Simulation summary

Formula, Symmetry, Case, Theory, Remark, Result
4H-SnS₂, -, conduction-band electrons, HSE06+SOC, -, highest power factor over relaxation time (300 K) 9.5 ×10¹⁰ W/(m K² s); highest power factor over relaxation time (600 K) 28 ×10¹⁰ W/(m K² s); highest power factor over relaxation time (900 K) 56 ×10¹⁰ W/(m K² s)
F4̄3m InSb(111)A on top of Fddd RuAl₂(001), -, -, r2SCAN+rVV10 with HSE06 band edges, -, valence offset (film less substrate) -0.34 eV; conduction offset (film less substrate) -0.85 eV
Fe-Ni compound Fe₇Ni₂, "P3̄m1, #164", -, r2SCAN+SOC, -, magnetic anisotropy constant 0.071 MJ/m³; magnetic anisotropy energy 0.0051 meV per magnetic atom; magnetic anisotropy field 0.075 T; magnetic hardness parameter 0.13; bound on the energy product 137 kJ/m³; spin magnetisation 2.38 T
Nb3Ru, Fm-3m, -, PBEsol+DMFT, -, largest lasting moment of a d shell in the paramagnet 0.118 μB; largest instantaneous moment of a d shell 1.727 μB; mass enhancement of the quasiparticles 1.116
α-quartz GeO₂, "P3₁21, #152", point defect P_Ge, HSE06, the host may rearrange around P_Ge(-1), net spin moment (charge -1) 0 μB
strontium tin nitride (Sr₇Sn₃N₂), "Cmmm, #65", -, r2SCAN, -, sunlight absorbed by an opaque piece 62 %; daylight through a 10 nm film 39 %; width of hyperbolic range 0.00 eV; mean interband ε2 from 800 to 2500 nm 7.5
iron platinum antimonide (FePtSb₆), "C2/m, #12", "Sb vacancy migration, path: the easiest that leads in all three directions", r2SCAN+rVV10 on a learned potential's paths, -, migration barrier in all three directions 1.25 eV
cesium sodium cobalt fluoride (Cs₂NaCoF₆), "C2/m, #12", "(1 0 0) surface plane, terminated by Cs over F, from the bulk band edges", r2SCAN+U, -, surface electron affinity 3.9 eV
SrZnC₂O₆, "R3̄, #148", "point defect S_O, 1 in 24", HSE06, -, lattice constant a 4.925 Å; lattice constant c 17.04 Å; mean distance from the doped site to its nearest neighbour 1.732 Å; change in volume per atom 2.923 %
γ-ZrH, -, -, r2SCAN, -, magnetic moment 0.0 μB per atom
yttrium aluminum silicide (YAlSi), "Cmcm, #63", -, r2SCAN+SOC, "The undoped crystal's own electrons and holes change the coefficient by 10 μV/K or more up to 10²¹ per cm³ at 300 K, up to 10²¹ at 600 K and up to 10²¹ at 900 K, and the second set's often at heavier doping and lower temperature too. Those values hang on the overlap, and on giving electrons and holes the same relaxation time. r2SCAN can close a real gap", undoped Seebeck coefficient (300 K) 4 μV/K; undoped Seebeck coefficient (600 K) 7 μV/K; undoped Seebeck coefficient (900 K) 9 μV/K
Zn-Ga-Al compound Zn₄GaAl, "Pmmm, #47", -, r2SCAN+SOC, -, volume 15 Å³ per atom
A15 Mo₃Pt, "Pm3̄n, #223", (2 2 1) surface plane, r2SCAN, -, work function 4.3 eV
La₄B₃C₄, "P2/m, #10", -, r2SCAN, -, elastic constant (C11) 165 GPa; elastic constant (C12) 69.2 GPa; elastic constant (C13) 52.5 GPa; elastic constant (C22) 169 GPa; elastic constant (C23) 31.0 GPa; elastic constant (C33) 208 GPa
CrSiSe₃, "R3̄, #148", at 300 K, r2SCAN+rVV10, -, median free path (heat carriers) 120 nm; median speed (heat carriers) 2.8 km/s; median lifetime (heat carriers) 39 ps
nickel zirconium silicide (Ni₂ZrSi), "P6₃/mmc, #194", -, r2SCAN, -, elastic constant (C11) 333 GPa; elastic constant (C12) 144 GPa; elastic constant (C13) 112 GPa; elastic constant (C33) 290 GPa; elastic constant (C44) 94.2 GPa
cesium manganese indium chloride (Cs₃Mn₂InCl₉), "P3̄m1, #164", -, HSE06, -, sizes of the largest moments within atomic spheres (Mn) 4.43 μB; sizes of the largest moments within atomic spheres (In) 0.29 μB
Nb₂CSe₂, "R3̄m, #166", -, PBEsol+DMFT, -, largest lasting moment of a d shell in the paramagnet 0.065 μB; largest instantaneous moment of a d shell 1.669 μB; mass enhancement of the quasiparticles 1.057
antiperovskite Sc₃InN, "Pm3̄m, #221", "-3.6% uniaxial strain along [110], other dimensions held", HISS, without LO-TO splitting, highest zone-center phonon 539 cm⁻¹
Mg3Y3AuAgCu, P3, "neutral Ag-on-Mg antisite, 27-atom cell, from the pure elements", r2SCAN, -, formation energy 0.0 eV
Ba-Ag-In-Ga compound Ba₂Ag₃In₄Ga, "P4̄m2, #115", -, r2SCAN, -, plasma frequency 4.45 eV; rms Fermi velocity 6.40 ×10⁵ m/s; resistivity times mean free path 16.5 ×10⁻¹⁶ Ω m²; lowest plasma frequency 3.12 eV; highest plasma frequency 4.98 eV; resistivity times mean free path along best axis 13.0 ×10⁻¹⁶ Ω m²
amorphous La63Zr16Hf12Ti9 oxide, -, -, r2SCAN+rVV10, a learned potential made the glass, mean Born charge (Hf) 4.84 e; mean Born charge (La) 4.16 e; mean Born charge (O) -2.60 e; mean Born charge (Ti) 4.33 e; mean Born charge (Zr) 4.94 e
Sr-Mg-Al compound SrMgAl, "Pnma, #62", -, r2SCAN, -, field gradient Vzz (Sr) 3.19 ×10²¹ V/m²; field gradient's asymmetry (Sr) 0.33; quadrupole coupling size (Sr) 23.5 MHz; highest NQR line (Sr) 3.89 MHz; field gradient Vzz (Mg) 0.46 ×10²¹ V/m²; field gradient's asymmetry (Mg) 0.25
La-Mg-Ir compound La₃MgIr, "P1̄, #2", -, r2SCAN, -, plasma frequency 2.40 eV; rms Fermi velocity 2.85 ×10⁵ m/s; resistivity times mean free path 26.2 ×10⁻¹⁶ Ω m²; lowest plasma frequency 2.05 eV; highest plasma frequency 2.67 eV; resistivity times mean free path along best axis 21.9 ×10⁻¹⁶ Ω m²